First-principles data

1. tetragonal Cu2CoGa [P4/mmm, #123]: r2SCAN meta-GGA unscreened plasma energy of free electrons 6.41 eV, least unscreened plasma energy over polarisations 6.01 eV, lowest plasmon 15.59 eV, plasmonic quality −ε1/ε2 at 633 nm 0.00, sunlight absorbed by an opaque piece 38 %, daylight through a 10 nm film 22 %
2. tetragonal YScCu2 [P4/mmm, #123]: r2SCAN meta-GGA unscreened plasma energy of free electrons 4.84 eV, least unscreened plasma energy over polarisations 4.04 eV, lowest plasmon 12.45 eV, plasmonic quality −ε1/ε2 at 633 nm 0.19, sunlight absorbed by an opaque piece 39 %, daylight through a 10 nm film 45 %
3. tetragonal Na6BaHg2 [P4/mmm, #123]: r2SCAN meta-GGA unscreened plasma energy of free electrons 3.79 eV, least unscreened plasma energy over polarisations 3.49 eV, lowest plasmon 6.80 eV, plasmonic quality −ε1/ε2 at 633 nm 4.0, sunlight absorbed by an opaque piece 16 %, daylight through a 10 nm film 67 %
4. tetragonal Pd3CuAu12 [P4/mmm, #123]: r2SCAN meta-GGA unscreened plasma energy of free electrons 7.12 eV, lowest plasmon 23.66 eV, plasmonic quality −ε1/ε2 at 633 nm 0.63, sunlight absorbed by an opaque piece 31 %, daylight through a 10 nm film 34 %, width of hyperbolic range 0.00 eV
5. tetragonal Sc2NiIr [P4/mmm, #123]: r2SCAN meta-GGA unscreened plasma energy of free electrons 5.20 eV, least unscreened plasma energy over polarisations 4.51 eV, lowest plasmon 13.34 eV, plasmonic quality −ε1/ε2 at 633 nm 0.44, sunlight absorbed by an opaque piece 41 %, daylight through a 10 nm film 47 %
6. orthorhombic Y5MgAg6 [Immm, #71]: r2SCAN meta-GGA unscreened plasma energy of free electrons 3.73 eV, least unscreened plasma energy over polarisations 3.44 eV, lowest plasmon 11.54 eV, plasmonic quality −ε1/ε2 at 633 nm 0.67, sunlight absorbed by an opaque piece 36 %, daylight through a 10 nm film 50 %
7. orthorhombic ScZr2NiAu2Al3 [Amm2, #38]: r2SCAN meta-GGA unscreened plasma energy of free electrons 2.79 eV, least unscreened plasma energy over polarisations 2.02 eV, lowest plasmon 15.35 eV, sunlight absorbed by an opaque piece 43 %, daylight through a 10 nm film 23 %, width of hyperbolic range 0.00 eV
8. tetragonal Rh2HfIn [P4/mmm, #123]: r2SCAN meta-GGA unscreened plasma energy of free electrons 4.35 eV, least unscreened plasma energy over polarisations 1.72 eV, lowest plasmon 12.86 eV, sunlight absorbed by an opaque piece 49 %, daylight through a 10 nm film 27 %, width of hyperbolic range 0.29 eV
9. Mg3CuSn [Pmma]: r2SCAN meta-GGA unscreened plasma energy of free electrons 6.58 eV, least unscreened plasma energy over polarisations 5.49 eV, lowest plasmon 12.07 eV, plasmonic quality −ε1/ε2 at 633 nm 0.97, sunlight absorbed by an opaque piece 21 %, daylight through a 10 nm film 16 %
10. monoclinic TaNb6Rh2 [C2/m, #12]: r2SCAN meta-GGA unscreened plasma energy of free electrons 4.12 eV, least unscreened plasma energy over polarisations 3.99 eV, lowest plasmon 13.56 eV, plasmonic quality −ε1/ε2 at 633 nm 0.51, sunlight absorbed by an opaque piece 30 %, daylight through a 10 nm film 16 %
11. trigonal MgZrPd2Al2 [P-3m1, #164]: r2SCAN meta-GGA unscreened plasma energy of free electrons 5.16 eV, least unscreened plasma energy over polarisations 4.88 eV, lowest plasmon 14.35 eV, plasmonic quality −ε1/ε2 at 633 nm 0.07, sunlight absorbed by an opaque piece 40 %, daylight through a 10 nm film 30 %
12. rhombohedral Ba2Pt6GeAs [R-3m, #166]: r2SCAN meta-GGA unscreened plasma energy of free electrons 3.41 eV, least unscreened plasma energy over polarisations 2.17 eV, lowest plasmon 11.64 eV, sunlight absorbed by an opaque piece 47 %, daylight through a 10 nm film 29 %, width of hyperbolic range 0.00 eV
13. rhombohedral AgGa [R-3m, #166]: r2SCAN meta-GGA unscreened plasma energy of free electrons 8.21 eV, least unscreened plasma energy over polarisations 7.67 eV, lowest plasmon 10.77 eV, plasmonic quality −ε1/ε2 at 633 nm 1.3, sunlight absorbed by an opaque piece 18 %, daylight through a 10 nm film 18 %
14. rhombohedral Y4Pd2Ag [R-3m, #166]: r2SCAN meta-GGA unscreened plasma energy of free electrons 3.72 eV, least unscreened plasma energy over polarisations 3.65 eV, lowest plasmon 11.18 eV, plasmonic quality −ε1/ε2 at 633 nm 0.55, sunlight absorbed by an opaque piece 40 %, daylight through a 10 nm film 51 %
15. tetragonal BaCa2MgPd [P4/mmm, #123]: r2SCAN meta-GGA unscreened plasma energy of free electrons 3.10 eV, least unscreened plasma energy over polarisations 2.94 eV, lowest plasmon 7.31 eV, plasmonic quality −ε1/ε2 at 633 nm 0.59, sunlight absorbed by an opaque piece 45 %, daylight through a 10 nm film 45 %
16. tetragonal BaCaAu5Si2 [P4/mmm, #123]: r2SCAN meta-GGA unscreened plasma energy of free electrons 4.20 eV, least unscreened plasma energy over polarisations 3.42 eV, lowest plasmon 11.18 eV, plasmonic quality −ε1/ε2 at 633 nm 0.38, sunlight absorbed by an opaque piece 47 %, daylight through a 10 nm film 39 %
17. cubic K2LiZnF6 [Fm-3m, #225]: r2SCAN meta-GGA unscreened plasma energy of free electrons 1.01 eV, lowest plasmon 0.65 eV, width of clear window above plasmon 0.09 eV, sunlight absorbed by an opaque piece 83 %, daylight through a 10 nm film 96 %, mean interband ε2 from 800 to 2500 nm 2.7
18. tetragonal Ti2Pd2In [P42/mnm, #136]: r2SCAN meta-GGA unscreened plasma energy of free electrons 2.88 eV, least unscreened plasma energy over polarisations 2.13 eV, lowest plasmon 11.27 eV, plasmonic quality −ε1/ε2 at 633 nm 0.15, sunlight absorbed by an opaque piece 40 %, daylight through a 10 nm film 20 %
19. tetragonal MgAu5Bi [P4/mmm, #123]: r2SCAN meta-GGA unscreened plasma energy of free electrons 6.34 eV, least unscreened plasma energy over polarisations 6.04 eV, plasmonic quality −ε1/ε2 at 633 nm 1.4, sunlight absorbed by an opaque piece 21 %, daylight through a 10 nm film 29 %, width of hyperbolic range 0.00 eV
20. LaNiRhB2C [I-4m2]: r2SCAN meta-GGA unscreened plasma energy of free electrons 3.91 eV, least unscreened plasma energy over polarisations 3.71 eV, lowest plasmon 11.35 eV, sunlight absorbed by an opaque piece 48 %, daylight through a 10 nm film 23 %, width of hyperbolic range 0.00 eV
21. trigonal AuInTe [P3m1, #156]: r²SCAN+rVV10 unscreened plasma energy of free electrons 5.97 eV, least unscreened plasma energy over polarisations 5.91 eV, lowest plasmon 11.74 eV, plasmonic quality −ε1/ε2 at 633 nm 0.16, sunlight absorbed by an opaque piece 35 %, daylight through a 10 nm film 18 %
22. orthorhombic LaRhAu [Pmma, #51]: r2SCAN meta-GGA unscreened plasma energy of free electrons 3.64 eV, least unscreened plasma energy over polarisations 3.17 eV, lowest plasmon 10.26 eV, sunlight absorbed by an opaque piece 48 %, daylight through a 10 nm film 18 %, width of hyperbolic range 0.00 eV
23. Nb6Ru5Cu [Immm]: r2SCAN meta-GGA unscreened plasma energy of free electrons 4.32 eV, least unscreened plasma energy over polarisations 4.04 eV, lowest plasmon 13.12 eV, sunlight absorbed by an opaque piece 35 %, daylight through a 10 nm film 14 %, width of hyperbolic range 0.00 eV
24. tetragonal LaBi2Cu2O4S2 [I4/mmm, #139]: r²SCAN+rVV10 unscreened plasma energy of free electrons 1.68 eV, least unscreened plasma energy over polarisations 0.18 eV, lowest plasmon 0.89 eV, width of clear window above plasmon 0.94 eV, sunlight absorbed by an opaque piece 76 %, daylight through a 10 nm film 70 %